monolayer WSSe (S side down) on HfTe2 by r²SCAN+rVV10 → unrelaxed work of separation 0.262 J/m², spacing 3.52 Å, work function of the contact 4.88 eV, change of vacuum level on adding the sheet -0.709 eV
rhodium (001) on Zr-ended calcium zirconate (010) by r²SCAN+rVV10 (remark: this method failed a lab check: a work of adhesion's change between two substrates) → work of separation 1.77 J/m², work of adhesion (at most twice the metal's surface energy) 1.77 J/m², contact angle 115 degrees